DFT results

We ran r²SCAN on Sr2MgZn (R3m) and found that its lattice constant a is 4.727 Å, its lattice constant c is 23.99 Å, its density is 2.843 g/cm³ and its mean distance to the nearest neighbour is 3.111 Å.
When the point defect Ce_Ti in rutile titania (in the growth regime where the defect forms most readily) is calculated with r2SCAN with HSE06 band edges (remark: further charges may be stable), the formation energy with Fermi level at valence band top (charge 0) is 1.83 eV.
We ran r²SCAN on Y₃GaO (Cmcm) and found that its density is 5.55 g/cm³, its energy above competing phases is 36 meV/atom, its cohesive energy is 5.19 eV/atom and its states at Fermi level is 0.51 per eV per atom.
We ran HSE06 on Zn_Al–Cl_O in alpha-aluminium oxide (R-3c) and found that its binding energy (positive if they attract) (Fermi level at the valence band's top) is 0.76 eV, its binding energy (positive if they attract) (Fermi level at mid-gap) is 1.01 eV and its binding energy (positive if they attract) (between neutral defects) is 8.10 eV.